Computed values

hcp Y; LAK; bulk elastic modulus: 43 GPa; vs experiment: bulk modulus = 41 GPa (298 K)
YMn7O12 in Im-3; DFT-HSE06; calculated spin-resolved band gap (one channel): 5.11 eV
27R-SiC, -1.5% axial strain in the [1-100] direction; DFT-PBEsol; softest optical mode frequency at q = 0 (negative if unstable): 97.30 cm^-1
monoclinic Mg<sub>2</sub>Cd<sub>3</sub>ZnO<sub>6</sub> in P2/m, -1.5% axial strain in the [010] direction; revTPSS; calculated E<sub>g</sub>: 0.22 eV
monoclinic Fe<sub>2</sub>PoBr<sub>8</sub> in C2/m; r2SCAN+U+rVV10 shifted to the HSE06 gap; refractive index in the long-wavelength limit: 2.27; electronic dielectric constant: 5.16; real part of the complex refractive index at 589 nm: 2.56; double refraction at long wavelengths: 0.178; double refraction for 589 nm light: 0.276; energy at which direct absorption first reaches 1 per micrometre: 2.34 eV
tetragonal AuAg<sub>2</sub>Zn in I-4m2; DFT-HSE06; formation enthalpy: -0.11 eV per atom
tetragonal WSi<sub>2</sub>(110) on a trigonal SnSe<sub>2</sub>(0001) substrate; r2SCAN+rVV10; shortest nearest-neighbour distance across the interface: 2.42 Å; interface dipole: -0.93 eV
Y4SbTe3 in Pm-3m; r2SCAN+rVV10; optical dielectric constant (real part, 633 nm): 2.3; imaginary relative permittivity (2nk) at 633 nm: 3.5
Fm-3m HfN(100) on Pa-3 PdSb2(100); r2SCAN+rVV10; ideal work of separation: 1.66 J/m^2; shortest nearest-neighbour distance across the interface: 2.90 Å; CPD: -2.44 eV
MoTe<sub>2</sub> monolayer in contact with NiAl(110); r2SCAN+rVV10; unrelaxed W<sub>sep</sub>: 0.714 J/m^2; out-of-plane spacing between the 2D layer and the electrode: 2.676 Å; WF of the contact: 4.886 eV; E<sub>vac</sub>(with sheet) − E<sub>vac</sub>(without sheet): -0.663 eV
tetragonal ThPt<sub>2</sub>Si<sub>2</sub> in P4/nmm; DFT-r2SCAN (remark: metallic, and in good metals electrons carry most of the heat); Pugh's ratio B/G: 2.50; longitudinal wave velocity: 4.70 km s⁻¹; shear-wave speed c<sub>s</sub>: 2.40 km s⁻¹; Debye velocity: 2.69 km s⁻¹; Debye temp.: 306 K; minimum lattice thermal conductivity κ<sub>min</sub>: 0.77 W/m-K
orthorhombic La<sub>4</sub>AlSbN in Cmcm; r2SCAN+rVV10; unscreened plasma frequency: 1.86 eV; root mean square (RMS) electron velocity on the Fermi surface: 2.32 ×10⁵ m/s; ρλ: 35.8 ×10⁻¹⁶ Ω m²; smallest intraband plasma frequency: 1.71 eV; ħω_p (max): 2.01 eV; ρλ product along the best axis: 29.6 ×10⁻¹⁶ Ω m²
orthorhombic PbZn<sub>3</sub>SeTe<sub>3</sub> in Amm2; DFT-PBEsol (remark: without LO-TO splitting); top zone-centre optical mode: 199 cm^-1
pyrochlore Lu<sub>2</sub>V<sub>2</sub>O<sub>7</sub>; r2SCAN+U; mean onsite force constant of the lutetium atoms: 192 N/m; mean onsite force constant of the vanadium atoms: 289 N/m; mean onsite force constant of the oxygen atoms: 191 N/m
rhombohedral Ba<sub>2</sub>Pd<sub>2</sub>Cu<sub>15</sub> in R-3m; DFT-r2SCAN; PDOS(E<sub>F</sub>) of barium 5d orbitals per eV per atom of Ba: 0.44; PDOS(E<sub>F</sub>) of palladium 4d orbitals per eV per atom of Pd: 0.20; PDOS(E<sub>F</sub>) of copper 3d orbitals per eV per atom of Cu: 0.082
cubic PdAgZnAl in F-43m, in the unit cell of PdAgZnIn; DFT-HSE06; calculated E<sub>g</sub>: 0.00 eV
orthorhombic VMn<sub>2</sub>Pd<sub>5</sub> in Pbam; DFT-r2SCAN; principal EFG component V<sub>zz</sub> at the V site: 0.68 ×10²¹ V/m²; quadrupole asymmetry parameter for vanadium: 0.16; unsigned quadrupole coupling constant (QCC) of V: 0.856 MHz; highest zero-field quadrupole resonance frequency of the V nuclei: 0.183 MHz; principal EFG component V<sub>zz</sub> at the Mn site: -0.73 ×10²¹ V/m²; quadrupole asymmetry parameter for manganese: 0.41
tetragonal Y<sub>2</sub>CoNi<sub>3</sub>Si<sub>4</sub> in P-4m2, +1.5% biaxial strain parallel to (100); DFT-r2SCAN; calculated E<sub>g</sub>: 0.00 eV
orthorhombic K<sub>2</sub>Fe<sub>2</sub>(SO<sub>4</sub>)<sub>3</sub> in P2<sub>1</sub>2<sub>1</sub>2<sub>1</sub>; r2SCAN+U; bulk elastic modulus: 50 GPa
C6H8BKN4 in Cmc21; DFT-HSE06; calculated E<sub>g</sub> (direct): 5.83 eV; calculated electronic band gap E<sub>g</sub> with SOC included: 5.76 eV
tetragonal Nb<sub>2</sub>RhIr in P4/mmm; DFT-r2SCAN; average volume per atom: 15.7 Å³ per atom
cubic NbCo<sub>4</sub>Rh in F-43m; DFT-r2SCAN; Nb atomic magnetic moment μ(Nb): -0.41 μ_B; Co atomic magnetic moment μ(Co): 1.92 μ_B; Rh atomic magnetic moment μ(Rh): 0.58 μ_B
Zn2GeTe4 in I-42m, holes; HSE06 + SOC; maximum PF/τ at 300 K: 6.5 ×10¹⁰ W/(m K² s); maximum PF/τ at 600 K: 19 ×10¹⁰ W/(m K² s); maximum PF/τ at 900 K: 35 ×10¹⁰ W/(m K² s)
orthorhombic NaLiS in Pnma; DFT-r2SCAN; m<sub>e</sub>*[001]: 0.33 m_e; electron effective mass along a: 0.35 m_e; b-axis electron effective mass: 0.36 m_e
LaZnAs2 in P4/nmm; DFT-r2SCAN; formation enthalpy: -0.91 eV per atom
Ca8Ir2Ag in Cm; DFT-r2SCAN; total DOS at the Fermi energy calculated with SOC: 0.50 per eV per atom
Ni9Pt2Sb in P4/mmm; DFT-r2SCAN; density of states at the Fermi level: 1.12 per eV per atom
orthorhombic Pd<sub>8</sub>Au<sub>2</sub>P in Immm; DFT-r2SCAN; volume-normalized absorption cross section of a small nanosphere in water (400–700 nm): 19 μm²/μm³; volume-normalized absorption cross section of a small nanosphere in water (700–1350 nm): 4.4 μm²/μm³
CdAl2SeS3 in P1; DFT-r2SCAN; vib. free energy (50 K): 44 meV atom⁻¹; vib. free energy (100 K): 40 meV atom⁻¹; vib. free energy (200 K): 25 meV atom⁻¹; vib. free energy (600 K): -118 meV atom⁻¹; vib. free energy (1000 K): -332 meV atom⁻¹
γ′-Cu<sub>3</sub>Al(021) on a hexagonal Si<sub>3</sub>N<sub>4</sub>(10-10) substrate; r2SCAN+rVV10 (remark: this method failed a lab check: work of separation); ideal work of separation: 2.10 J/m^2
tetragonal AgSn<sub>2</sub> in I4/mcm; DFT-r2SCAN; PDOS(E<sub>F</sub>) of silver 4d orbitals per eV per atom of Ag: 0.060; PDOS(E<sub>F</sub>) of tin 5s orbitals per eV per atom of Sn: 0.096; PDOS(E<sub>F</sub>) of tin 5p orbitals per eV per atom of Sn: 0.41
orthorhombic RuP<sub>2</sub>(010)/trigonal SnSe<sub>2</sub>(0001) heterojunction; r2SCAN+rVV10 with HSE06 band edges; valence-band edge of RuP<sub>2</sub> above that of SnSe<sub>2</sub>: 0.12 eV; conduction-band edge of RuP<sub>2</sub> above that of SnSe<sub>2</sub>: -0.10 eV